First-principles data

Compound; Space group; System; Theory; Result
NiCrO4·H2O; C2/c; at 300 K; r2SCAN+U; "phonon frequency at which cumulative κ_lat reaches 50% of the total 65 cm⁻¹; phonon frequency at which cumulative κ_lat reaches 90% of the total 173 cm⁻¹"
Sn2Hf2Sc; P4/mbm; -; r²SCAN; total spin moment (SOC included) 0.42 μB per formula unit
Fm-3m K2SiF6(111) on R3m Sb2TeSe2(0001); -; -; r2SCAN+rVV10; "work of interfacial separation 0.19 J m-2; minimum interfacial distance 3.43 angstrom"
AgSbSO2F6; P21/c; -; r²SCAN; mean atomic volume 15.3 Å^3/atom
PtCs2H4; I4/mmm; -; GGA-PBEsol; "stiffness matrix element C13 11.20 GPa; stiffness matrix element C33 28.31 GPa; stiffness matrix element C44 6.35 GPa; Poisson's ratio (Voigt–Reuss–Hill average) 0.333; vL (polycrystal) 2.080 km/s; speed of sound (shear waves, polycrystal) 1.040 km/s"
Na2Cu2MgSe4; C2/m; -; r²SCAN; "minimum Cu–Se interatomic distance 2.42 angstrom; minimum Mg–Se interatomic distance 2.67 angstrom; minimum Na–Se interatomic distance 3.07 angstrom"
YScO4; Cm; temperature: 300; Boltzmann equation in r2SCAN; "lattice thermal conductivity (κxx + κyy + κzz)/3 at 300 K in r2SCAN 12.2 W/(m·K); r2SCAN BTE phonon thermal conductivity κph in the direction of poorest heat conduction at 300 K 11.20 W/(m·K); κL anisotropy (max/min) at 300 K from the r²SCAN phonon BTE 1.22; ⟨Γ/ω⟩ (phonon BTE, r2SCAN, 300 K) 1.53 %; relative coherence contribution to the lattice thermal conductivity at 300 K (BTE, r2SCAN) 1.82 %"
C14H20CaO2; Fdd2; -; r2SCAN+SOC; "valence-band spin-splitting energy 0.00 meV; conduction-band spin splitting Δc 0.00 meV"